Computed values

amorphous Ge47Sb19Se34 by r2SCAN with HSE06's shift (remark: a learned potential made the glass) -> refractive index (1550 nm) 4.274
HfSnO₄ [Cmmm, orthorhombic] by r2SCAN -> V/N 12.3 Å^3/atom
LiZn₂GaSe₄ [I4̄2m, tetragonal] by PBEsol -> calculated largest spacing between adjacent energy levels near the Fermi level 1.643 eV, calculated electronic gap between occupied and empty levels 1.643 eV
Ca₂Pt₄ZnSn₃ [P4̄m2, tetragonal], neutral Ptᵢ, supercell of 30 atoms by r2SCAN -> electronic density of states near the Fermi level (within about 0.4 eV) 0.444 states/eV per atom